Computed values

MACE-MPA-0 (machine-learned potential) predicts that ordered Na0.5Li0.5Te [P6_3/mmc, #194] has a unit cell volume of 228.4 Å³ and a number of atoms in the cell of 8.
DFT-r2SCAN predicts that Al3AsInSb3 [Pmc2_1, #26] has a unit cell volume of 463.0 Å³ and a number of formula units Z of 2.
DFT-PBE gives PdAu [P4/nmm] a unit cell volume of 66.38 Å³ and a number of formula units Z of 2.
r²SCAN+rVV10 predicts that CsLiS2Zn [P4_222, #93] has a unit cell volume of 463.0 Å³ and a number of formula units Z of 4.
DFT-r2SCAN predicts that YFe2S3 [P-3m1] (remark: not the ground state) has a unit cell volume of 111.2 Å³ and a number of formula units Z of 1.
DFT-r2SCAN gives LaPd6Si3 [P-6m2] a unit cell volume of 164.2 Å³ and a number of atoms in the cell of 10.
optB88-vdW predicts that CdMg14Sb [P-6m2, #187] has a unit cell volume (Z = 1) of 360.9 Å³.
DFT-PBEsol predicts that Ag3LaZn2 [P6/mmm, #191] has a unit cell volume of 116.1 Å³ and a number of atoms in the cell of 6.